PbRhAgS4 (space group #74) | PET-OMAD-S (machine-learned potential) | unit cell volume (28 atoms): 577.9 Å³
zincblende Si0.5Ge0.5 | rSCAN | conventional cell volume (8 atoms): 171.4 Å³
sphalerite zinc telluride | LDA | unit-cell volume (8 atoms): 215.6 Å³ | volume per atom: 26.95 Å³
cubic SrSnO3 (space group Pm-3m) | PBEsol | unit cell volume: 66.98 Å³ | number of formula units Z: 1
Pb2NbZrO6 (space group Fm-3m) | MACE-MPA-0 (machine-learned potential) | conventional cell volume: 573.4 Å³ | number of atoms in the cell: 40 | volume per atom: 14.34 Å³
TiLi2Se2 (space group #164) | r2SCAN | unit cell volume: 91.80 Å³ | number of atoms in the cell: 5 | volume per atom: 18.36 Å³
Ni4LiSb2 (space group #166) | PBEsol | unit-cell volume (hexagonal axes, Z = 3): 322.3 Å³ | volume per atom: 15.35 Å³
ordered BaIn2.5AlGa0.5 (space group #115) | PBEsol | volume of the unit cell: 264.6 Å³ | number of atoms in the cell: 10
Cd2ZnBaO4 (space group #123) | PBEsol | cell volume V (Z = 1): 121.0 Å³
NaKTe (space group F-43m) | PBEsol | volume of the unit cell (12 atoms): 458.9 Å³
Al3Cu (space group #194) | r2SCAN | unit cell volume: 123.2 Å³ | number of atoms in the cell: 8
magnesium tin nitride (space group #122) | r2SCAN | unit cell volume: 223.0 Å³ | number of formula units Z: 4 | volume per atom: 13.94 Å³